Computed values

We ran PBEsol on CsYIn2BrCl5 (space group P1) and found that its average electronic part of the relative permittivity is 3.530 and its directionally averaged long-wavelength refractive index is 1.879.

We ran PBEsol on Y4Se3STe2 (space group C2) and found that its average electronic part of the relative permittivity is 7.946 and its directionally averaged long-wavelength refractive index is 2.819.

When monoclinic ZrRb2Cl2Br4 (space group No. 12) (-2% uniaxial strain along [010]) is calculated with PBEsol, the average electronic part of the relative permittivity is 3.542 and the directionally averaged long-wavelength refractive index is 1.882.

When rhombohedral PdSrBr6 (space group No. 148) is calculated with PBEsol (remark: doubtful), the average electronic part of the relative permittivity is 7.391 and the directionally averaged long-wavelength refractive index is 2.719.

We ran HLE16 on tetragonal ZnAgAsO4 (space group No. 82) (-0.75% biaxial strain in the (001) plane) and found that its average electronic part of the relative permittivity is 2.738 and its directionally averaged long-wavelength refractive index is 1.655.

We ran r2SCAN+D3(BJ) on triclinic MgCaLi2Br4Cl2 (space group No. 1) and found that its average electronic part of the relative permittivity is 3.040 and its directionally averaged long-wavelength refractive index is 1.744.

We ran PBEsol on triclinic Bi7SbO12 (space group No. 1) and found that its average electronic part of the relative permittivity is 5.837 and its directionally averaged long-wavelength refractive index is 2.416.

We ran PBEsol on NaBeAs (space group P4/nmm) and found that its average electronic part of the relative permittivity is 8.415 and its directionally averaged long-wavelength refractive index is 2.901.

We ran PBEsol on RbKTl2Br4 (space group P2/m) and found that its average electronic part of the relative permittivity is 3.560 and its directionally averaged long-wavelength refractive index is 1.887.

When CdZn3S4 (space group R3m) (at 1.5 GPa) is calculated with r2SCAN+D3(BJ)-ATM, the average electronic part of the relative permittivity is 5.458, the directionally averaged long-wavelength refractive index is 2.336 and the extraordinary minus ordinary refractive index is 0.044.

We ran r2SCAN+D3(BJ)-ATM on rhombohedral BiCa2SbO6 (space group No. 148) and found that its average electronic part of the relative permittivity is 4.498, its directionally averaged long-wavelength refractive index is 2.121 and its extraordinary minus ordinary refractive index is -0.104.

When ZrSi3C4 (space group P-4m2) is calculated with AK13, the average electronic part of the relative permittivity is 8.730 and the directionally averaged long-wavelength refractive index is 2.955.

We ran r2SCAN+D3(BJ)-ATM on RhClIBr (space group C2) and found that its average electronic part of the relative permittivity is 6.170 and its directionally averaged long-wavelength refractive index is 2.484.

When monoclinic NaK3Cs2H4F2 (space group No. 5) is calculated with r2SCAN, the average electronic part of the relative permittivity is 2.475 and the directionally averaged long-wavelength refractive index is 1.573.

We ran PBEsol on Sc2InYN4 (space group Cmmm) (remark: doubtful) and found that its average electronic part of the relative permittivity is 10.35 and its directionally averaged long-wavelength refractive index is 3.218.

When Pb3HgSe2Te2 (space group R3m) is calculated with PBEsol (remark: doubtful), the average electronic part of the relative permittivity is 33.12 and the directionally averaged long-wavelength refractive index is 5.755.

We ran r2SCAN on monoclinic PbCd5Se6 (space group No. 12) (remark: doubtful) and found that its average electronic part of the relative permittivity is 11.69 and its directionally averaged long-wavelength refractive index is 3.418.

When triclinic Al2CdZn2Se6 (space group No. 1) is calculated with r2SCAN, the average electronic part of the relative permittivity is 5.741 and the directionally averaged long-wavelength refractive index is 2.396.

When tetragonal GaCs4I5 (space group No. 79) is calculated with PBEsol, the average electronic part of the relative permittivity is 3.334, the directionally averaged long-wavelength refractive index is 1.826 and the extraordinary minus ordinary refractive index is -0.043.